First-principles data

| Crystal | Space group | Case | Theory | Remark | Lowest optical phonon frequency at Γ (imaginary shown as negative) [cm-1] |
|---|---|---|---|---|---|
| NiMn<sub>2</sub>Cr | Fm-3m, cubic | +2.4% equibiaxial strain in (001) | optPBE-vdW | doubtful | 194.4 |
| digallium pentatelluride (Ga<sub>2</sub>Te<sub>5</sub>) | I4/m, tetragonal | +2.25% [100] uniaxial strain, lateral dimensions fixed | HSE06 | - | 63.17 |